| Crystal | Space group | Case | Method | Remark | Surface energy [J/m2] |
|---|---|---|---|---|---|
| CsGaH3 (cesium gallium hydride) | C2/m, monoclinic | (11-1) surface plane | r²SCAN | perhaps lowered by a distortion | 0.12 |
| Hf2Si (hafnium silicide) | I4/mcm, tetragonal | (001) surface plane | LDA | - | 2.57 |
| intermetallic Pd5Tl3 | C2/c, monoclinic | (31-1) surface plane | r²SCAN | - | 1.00 |
| Mg3VS4 | R-3m | (01-18) surface | r2SCAN+rVV10 | - | 0.70 |
| intermetallic TaPt | Pmma, orthorhombic | (001) surface plane, d_slab = 10.0 Å | r2SCAN+rVV10 | - | 2.83 |
| intermetallic YHf | P4/nmm, tetragonal | (110) surface plane | r2SCAN+D4 | - | 1.24 |
| ordered Cs0.75Na0.25Te | Immm, orthorhombic | (010) surface plane, d_slab = 9.7 Å | PBEsol | - | 0.32 |
| InGa2Sb3 (indium gallium antimonide) | Cmc2_1, orthorhombic | (110) surface plane, d_slab = 4.3 Å | vdW-DF-cx | doubtful: it includes the strain energy of another functional's geometry | 0.49 |